Simulation summary

DFT (r2SCAN) predicts that RuZrBa3O7 (I4mm, #107) has a states at the Fermi level per eV per atom of its element (Ba 5d) of 0.019, a states at the Fermi level per eV per atom of its element (Zr 4d) of 0.014, a states at the Fermi level per eV per atom of its element (Ru 4d) of 1.09 and a states at the Fermi level per eV per atom of its element (O 2p) of 0.066. BEEF-vdW predicts that BiIn4 (P-3m1, #164) has a density of states within about 0.2 eV of the Fermi level of 0.474 states/eV per atom. AM05 predicts that Cu3CoSc4 (P4/mmm, #123) has a volume of 16.1 Å³ per atom. r2SCAN with spin–orbit coupling gives Bi2Ca2Se5 (P-3m1, #164) (remark: The undoped crystal's own electrons and holes change the coefficient by 10 μV/K or more up to 10¹⁸ per cm³ at 600 K and up to 10¹⁹ at 900 K, and the second set's often at heavier doping and lower temperature too. Those values, of which some even have their sign reversed, hang on the gap, and on giving electrons and holes the same relaxation time. r2SCAN usually makes a gap too narrow. HSE06 gives these bands a gap of 0.72 eV) a undoped Seebeck coefficient (a, 300 K) of -268 μV/K, a undoped Seebeck coefficient (a, 600 K) of -141 μV/K, a undoped Seebeck coefficient (a, 900 K) of -122 μV/K, a undoped Seebeck coefficient (c, 300 K) of -357 μV/K and a undoped Seebeck coefficient (c, 600 K) of -251 μV/K.